Simulation summary

Hf5N8Sc3 (space group R-3m, #166) by r2SCAN → percent change of axes for 1 percent of volume (a) 0.34, percent change of axes for 1 percent of volume (c) 0.33
Ga3Pt2RhSc3 (space group P-62m, #189) by r2SCAN → plasma frequency 3.27 eV, rms Fermi velocity 3.18 ×10⁵ m/s, resistivity times mean free path 17.1 ×10⁻¹⁶ Ω m², lowest plasma frequency 3.27 eV, highest plasma frequency 3.28 eV, resistivity times mean free path along best axis 14.5 ×10⁻¹⁶ Ω m²